First-principles data

1. tetragonal PuNTe (P4/nmm, No. 129), +2% equibiaxial strain in (001): PBEsol D(E) averaged from about 0.2 eV below to about 0.2 eV above E_F 1.686 states/eV per atom, electron spin polarization in an energy window around E_F 72.29 %, max. atomic spin moment m_s 3.955 Bohr magnetons, E_strain 8.585 meV/atom, half-trace of the in-plane stress tensor (compression negative) 3.870 GPa
2. Pd2Se3 (R-3c), (0001) surface, 8.2 Å film: PBEsol D(E) averaged from about 0.4 eV below to about 0.4 eV above E_F 0.730 states/eV per atom
3. tetragonal YNbSi(100) surface (P4/nmm, No. 129), film 5.9 angstroms in thickness: SOGGA calculated energy gap 0.00 eV
4. orthorhombic V5Ge (Cmmm, No. 65): r2SCAN magnetization M 0.00 μ_B/atom
5. PtAgAu3 (C2/c): r2SCAN average volume per atom 16.9 Å³/atom
6. orthorhombic C8H16CuIN2 (C2221, No. 20): r2SCAN+rVV10 magnitude of the Cu quadrupole coupling constant 64.2 MHz, highest nuclear quadrupole resonance frequency of copper 32.1 MHz, principal EFG component V_zz at the I site 28.0 ×10²¹ V/m², η of the EFG at I 0.03, magnitude of the I quadrupole coupling constant 465 MHz, highest nuclear quadrupole resonance frequency of iodine 140 MHz
7. Im-3m Mo(110) on P-43m Cu3NbS4(110): r2SCAN+rVV10 minimum interfacial distance 2.36 Å, interface dipole -0.90 eV
8. Cs3Ag2CuF9 (P-3m1): r2SCAN J_s 0.046 T, spin polarization at the Fermi level 73 %
9. monoclinic Na2SrMg(PO4)2 (C2/c, No. 15): r2SCAN m*_DOS (electrons) 0.47 m0, effective density of states at the conduction band edge at 300 K 8.2e+18 cm⁻³, energy of the next conduction band above the lowest one 0.83 eV, effective mass of a hole (m*_h) 6.3 m0, m_h* (DOS) 12 m0, valence band effective density of states N_v at 300 K 1e+21 cm⁻³
10. orthorhombic Ba4SeS3 (Cmmm, No. 65), K replacing Ba (KBa), Wyckoff site 4g, x = 0.24, y = 0, z = 0: r2SCAN+rVV10 with HSE06 band edges (remark: further charges may be stable) E_ZPL (electron capture, initial charge 0) 2.44 eV, reorganisation energy λ for electron capture by a centre of charge 0 0.49 eV, average phonon energy for electron capture in charge state 0 20 meV, lower limit of the Huang-Rhys parameter for electron capture at q = 0 25.0, classical barrier for nonradiative electron capture in the 0 charge state 1.96 eV, emission peak energy for radiative electron capture in charge state 0 1.96 eV
11. CsCo2PdBr8 (R-3): r2SCAN+U+rVV10 E above hull 84 meV/atom, volumetric mass density 4.69 g/cm3
12. Cs2KCu2F7 (I4/mmm): HSE06 calculated energy gap 2.89 eV
13. monoclinic PdAuTe4 (C2/m, No. 12): r2SCAN+rVV10 interband ε_2 at 3 eV 6.7, interband ε_2 at 5 eV 4.0
14. cubic Nb6AlSb (Pm-3, No. 200): r2SCAN J_s 0.10 T, spin polarization at the Fermi level -16 %
15. Ta6FeSb2 (P-62m): MACE-MPA-0 (machine-learned potential) Voigt–Reuss–Hill shear modulus 68.64 GPa, modulus of elasticity (Hill average) 185.8 GPa, elastic constant C11 294.6 GPa, elastic constant C12 184.2 GPa, elastic constant C13 169.2 GPa, elastic constant C33 275.4 GPa
16. a-O71.43Ta28.57, interstitial B (B_i): HSE06 (remark: this method failed its lab check; a learned potential made the glass) standard deviation over sites of the +3/+2 transition level above the valence band edge 0.25 eV, standard deviation over sites of the +2/+1 transition level above the valence band edge 0.38 eV, standard deviation over sites of the +3/+1 transition level above the valence band edge 0.21 eV